Simulation summary

When Zn4CI4 [I4/mmm] is calculated with PET-MAD-S 1.6 (machine-learned potential), the unit cell volume (18 atoms) is 410.0 Å³.